MnP2O7 (P21/c); r2SCAN+U; number of electrons in occupied 3d states per Mn atom: 4.7; VBM-referenced center of mass of the occupied Mn 3d partial DOS: -4.24 eV; number of electrons in occupied 3p states per P atom: 1.1; VBM-referenced center of mass of the occupied P 3p partial DOS: -5.39 eV; number of electrons in occupied 2p states per O atom: 5.0; VBM-referenced center of mass of the occupied O 2p partial DOS: -3.02 eV
(010) GeO2 surface (Pna21), 7.2 Å film; HSE; valence band maximum below the vacuum level: 9.1 eV
Ti5AgZn6 intermetallic (Immm); r²SCAN; log-log slope of magnetic moment versus volume: 1.18; modulus of hydrostatic compression: 112 GPa
tantalum indium carbide (Ta2In2C) (P63/mmc); r²SCAN; shear modulus μ: 80 GPa; Young modulus: 203 GPa
Cu(111) (Fm-3m) on Xe(111) (Fm-3m); r2SCAN+rVV10; minimum atom–atom distance between film and substrate: 3.47 Å; interface dipole barrier: 0.798 eV
hafnium titanium sulfide (HfTi2S6) (P-31m); r2SCAN+D3(BJ); lowest zone-center optical phonon frequency (negative if imaginary): 71.86 1/cm
MnPdGe2 (P21/m); r²SCAN; highest magnetic moment on any atom: 3.46 μ_B; net magnetization: 0.55 T; abs(P(EF)): 6 %; energy change from FM to the most stable non-FM ordering: 11 meV per magnetic atom
Hf4Ir5Zn intermetallic (P4/mmm); r²SCAN; ⟨q_Bader⟩(Hf): 1.81 e; ⟨q_Bader⟩(Ir): -1.54 e; ⟨q_Bader⟩(Zn): 0.45 e
Rh3AuZn4 intermetallic (Pmmm); r²SCAN; ΔEf: -0.4 eV per atom
TlBr(100) (Pm-3m) on NdSF(001) (P4/nmm); r2SCAN+rVV10; work of separation per unit area: 0.29 J/m^2; minimum atom–atom distance between film and substrate: 3.61 Å; interface dipole barrier: -0.68 eV
gadolinium scandium oxide (GdScO3) (R-3), at 600 K; r²SCAN; median mean free path Λ of thermal energy carriers: 36 nm; median velocity of the phonons responsible for heat conduction: 3.1 km/s; median relaxation time of heat-carrying phonons: 9.0 ps
Cu2Bi2CeO4S2 (I4/mmm); HSE; computed band gap Eg: 0.4 eV